## BaMn2F6 (P-31m), up-up-down spin configuration
mBEEF results
maximum local spin moment: 4.642 μB
energy relative to the ferromagnetically initialized state: -0.061 meV per Mn atom

## KAgMnCl6 (P312)
DFT (LDA) results
maximum local spin moment: 2.743 μB

## UO2Br (Cmcm), uniaxially strained by +1.6% along [100]
B3PW91 results
maximum local spin moment: 1.075 μB

## Mn3Se4 (P63/m), ferromagnetically ordered
hybrid DFT (HSE06) results
maximum local spin moment: 4.343 μB

## NbMoS3Se (Cm), point defect Bi_Se (next to 3 Mo), on 1 of 6 sublattice sites
HSE12 results
maximum local spin moment: 0.361 μB

## Mg4MnSe4Te (I-4)
DFT (LDA) results
maximum local spin moment: 4.153 μB
magnetocrystalline anisotropy energy (positive for an easy axis): -0.001 meV per atom
MAE density (easy axis if positive): -0.005 MJ/m³
orbital moment m_orb of the most strongly magnetic element: 0.022 μB

## FrFeF6 (R-3m), on the lattice of FrRuF6
DFT (PBEsol) results
remark: doubtful: two programs disagree under PBEsol
maximum local spin moment: 2.244 μB

## VSe (P63/mmc), (10-10)-plane biaxial strain: +2.4%
DFT (r2SCAN) results
remark: not the ground state
maximum local spin moment: 2.729 μB
mean in-plane normal stress in the tension-positive convention: 3.330 GPa